DFT results

## hexagonal H1 Tb1 Te1 (P-6m2, hexagonal)
r2SCAN+rVV10 results
unit cell volume (Z = 1): 58.17 Å³

## cubic In5 O12 Y3 (Ia-3d, cubic)
r2SCANh results
unit cell volume (Z = 8): 2181 Å³
volume per atom: 13.63 Å³

## hexagonal La1 P1 Rh1 (P63/mmc, hexagonal)
GGA-PBEsol results
unit cell volume (6 atoms): 119.9 Å³
volume per atom: 19.99 Å³

## orthorhombic Ca1 O6 Zn5 (C222, orthorhombic)
rigid-ion Morse (force field) results
unit cell volume: 301.6 Å³
number of formula units Z: 2

## Ba2BeNpSe5 (Cmc21)
r2SCAN+rVV10 results
unit cell volume: 1022 Å³
number of atoms in the cell: 36
volume per atom: 28.38 Å³

## TlHgO (C2/m)
r2SCAN+rVV10 results
unit cell volume (12 atoms): 276.2 Å³

## tetragonal Co2 Nb1 Sb2 V1 (P-4m2, tetragonal)
TM results
unit cell volume: 100.2 Å³
number of atoms in the cell: 6

## tetragonal As1 La1 Se1 Sr1 (P4/mmm, tetragonal)
r2SCAN+rVV10 results
unit cell volume: 119.3 Å³
number of atoms in the cell: 4

## Al2Se2Te (I41md)
GGA-PBEsol results
unit cell volume (20 atoms): 558.6 Å³

## ZrV3Ni8Ga4 (Pm-3m)
PET-OMat-S (machine-learned potential) results
unit cell volume: 202.4 Å³
number of formula units Z: 1
volume per atom: 12.65 Å³

## MgMoCl6 (R-3)
GGA-PBEsol results
unit cell volume (hexagonal axes): 531.8 Å³
number of atoms in the cell: 24

## orthorhombic Nb1 Re1 (Cmme, orthorhombic)
r²SCAN results
unit cell volume (Z = 4): 129.9 Å³